Simulation summary

the Boltzmann equation for a metal (r2SCAN, scaled by Ziman's formula, with PBEsol's spin-orbit correction) run on La2AsTe (P4/mmm, #123), spin-orbit: if heavy finished: phonon contribution to the resistivity at 77 K from Ziman's formula with the r2SCAN functional and any spin-orbit coupling (SOC) correction = 4.51 micro-ohm cm
the Boltzmann equation for a metal (r2SCAN, scaled by Ziman's formula, with PBEsol's spin-orbit correction) run on PtSe (R-3m, #166), spin-orbit: if heavy finished: phonon contribution to the resistivity at 77 K from Ziman's formula with the r2SCAN functional and any spin-orbit coupling (SOC) correction = 3.82 micro-ohm cm